First-principles data

[r2SCAN+rVV10] barium indium oxide (Ba₄InO) (Cmcm, no. 63): total spin moment per formula unit = 1.04 μB
[revPBE+D3] C14 ScFe2 (P63/mmc): total spin moment per formula unit = 2.5 μB
[r2SCAN meta-GGA] MoRu₃Co₂ intermetallic (P6̄m2, no. 187) (remark: another spin order may be lower): total spin moment per formula unit = 3.91 μB
[r2SCAN+rVV10] iron indium selenide (FeInSe₃) (P3m1, no. 156): total spin moment per formula unit = 0.00 μB
[HSE06 hybrid DFT] Co₂Mg₃ intermetallic (P3̄m1, no. 164) (remark: another spin order may be lower): total spin moment per formula unit = 3.11 μB
[r2SCAN meta-GGA] CsNa2BP2 (I4/mmm): total spin moment per formula unit = 0.00 μB
[DFT (PBEsol)] Ni6CuAu5 (Pmm2) (remark: doubtful; another spin order may be lower): total spin moment per formula unit = 1.90 μB
[r2SCAN meta-GGA] scandium aluminum selenide (ScAlSe₃) (C2/m, no. 12): total spin moment per formula unit = 0.00 μB
[r2SCAN meta-GGA] CsErZnSe3 (Cmcm) (remark: 4f moments left out): total spin moment per formula unit = 0.00 μB
[r2SCAN+rVV10] Si₃S₄ (C2, no. 5): total spin moment per formula unit = 0.00 μB
[r2SCANh] lithium zinc tantalum oxide (LiZnTaO₄) (P4₃22, no. 95): total spin moment per formula unit = 0.00 μB
[r2SCAN meta-GGA] manganese chromite (MnCr₂O₄) (Fd3̄m, no. 227): total spin moment per formula unit = 2.00 μB
[r2SCAN meta-GGA] BaGa₂Al₂ intermetallic (I4/mmm, no. 139): total spin moment per formula unit = 0.00 μB
[HSE06 hybrid DFT] Rb2PtI4Cl2 (I4/mmm): total spin moment per formula unit = 0.00 μB
[HSE06+D3] Ge3TeSe2 (Cmc21): total spin moment per formula unit = 0.00 μB
[r2SCAN meta-GGA] Tl2VF7 (Fd-3m): total spin moment per formula unit = 0.00 μB
[r2SCAN+rVV10] sodium telluride (Na₂Te₅) (P1̄, no. 2): total spin moment per formula unit = 0.00 μB
[r2SCAN meta-GGA] Sr2CaWO6 (I4/m): total spin moment per formula unit = 0.00 μB
[r2SCAN+rVV10] AlGeSe (R3̄m, no. 166): total spin moment per formula unit = 0.00 μB
[DFT-LDA] L12 Ni₃Fe (Pm3̄m, no. 221): total spin moment per formula unit = 4.61 μB
[r2SCAN meta-GGA] hafnium manganese arsenide (HfMnAs) (P2₁/m, no. 11): total spin moment per formula unit = 0.8 μB
[r2SCAN meta-GGA] TaRu₂Fe intermetallic (Fm3̄m, no. 225): total spin moment per formula unit = 4.73 μB
[r2SCAN+rVV10] HfVS4 (P-3m1) (remark: another spin order may be lower): total spin moment per formula unit = 1.02 μB
[PBE0] C15 ScCo₂: total spin moment per formula unit = 0.10 μB
[vdW-DF2] cadmium vanadium telluride (CdV₂Te₄) (C2/m, no. 12) (remark: another spin order may be lower): total spin moment per formula unit = 4.01 μB
[HSE06 hybrid DFT] tantalum niobium tungsten sulfide (TaNbW₂S₈) (Pmm2, no. 25): total spin moment per formula unit = 0.09 μB
[r2SCAN+rVV10] CaLa₂Pt₂ intermetallic (Cmmm, no. 65): total spin moment per formula unit = 0.00 μB
[r2SCAN meta-GGA] WFe₂Be intermetallic (Fm3̄m, no. 225): total spin moment per formula unit = 0.00 μB
[r2SCAN+rVV10] Cs3In2PuBr9 (C2/m): total spin moment per formula unit = 0.00 μB
[r2SCAN+U] iron oxide (Fe₅O₈) (P1̄, no. 2): total spin moment per formula unit = 4.00 μB
[r2SCAN meta-GGA] La₂C₂As (Cmmm, no. 65): total spin moment per formula unit = 0.00 μB
[r2SCAN meta-GGA] GdHg₅ intermetallic (Cmmm, no. 65): total spin moment per formula unit = 0.00 μB